{"compound": "ordered Sr₀.₅Ca₀.₅Se(101̄7) surface", "space_group": "R3̄m", "system": "terminated by half a layer of Sr over Se", "method": "r2SCAN+rVV10", "direction-averaged surface stress (tensile positive) [N/m]": 0.3}
{"compound": "HfGe(111) surface", "space_group": "Fm3̄m", "system": "terminated by half a layer of Hf over Ge", "method": "r²SCAN", "direction-averaged surface stress (tensile positive) [N/m]": -0.2}
{"compound": "HfRu₂Si(100) surface", "space_group": "Fm3̄m", "system": "terminated by half a layer of Ru over HfSi", "method": "r²SCAN", "direction-averaged surface stress (tensile positive) [N/m]": 4.2}
{"compound": "SnPd₅P(100) surface", "space_group": "P4/mmm", "system": "terminated by half a layer of Pd₂Sn over Pd₃P", "method": "r²SCAN", "direction-averaged surface stress (tensile positive) [N/m]": 1.3}
{"compound": "RhNiAg₂F₈(010) surface", "space_group": "P2/m", "system": "terminated by half a layer of NiF₂ over Ag", "method": "r²SCAN", "direction-averaged surface stress (tensile positive) [N/m]": 0.7}
{"compound": "Al₂Ni₄La₃(001) surface", "space_group": "C2/m", "system": "terminated by La over Ni", "method": "r²SCAN", "direction-averaged surface stress (tensile positive) [N/m]": 1.0}
{"compound": "Sc₃P(010) surface", "space_group": "Pnma", "system": "terminated by Sc over ScP", "method": "r²SCAN", "direction-averaged surface stress (tensile positive) [N/m]": 1.4}
{"compound": "RuAlSr₄O₈(010) surface", "space_group": "Cmmm", "system": "terminated by 2 O over 2 Sr", "method": "r²SCAN", "direction-averaged surface stress (tensile positive) [N/m]": 1.6}